r2SCAN predicts that V4SnGeN2 (P-6m2) has an EFG tensor eigenvalue Vzz for Sn of -28.4 ×10²¹ V/m², a tin electric field gradient (EFG) asymmetry parameter of 0.00, an EFG tensor eigenvalue Vzz for Ge of -20.1 ×10²¹ V/m², a germanium electric field gradient (EFG) asymmetry parameter of 0.00, a magnitude of the Ge quadrupole coupling constant of 95.1 MHz and a highest nuclear quadrupole resonance frequency of germanium of 15.9 MHz. r²SCAN+U and HSE06 gives AlF₅Mn (Cmcm, no. 63) an ε_inf of 2.03, an ionic contribution to the dielectric constant of 5.26, a refractive index of 1.43, a birefringence of 0.017, a R (below Eg) of 0.031 and an electronic polarisability of 5.17 Å³ per formula unit.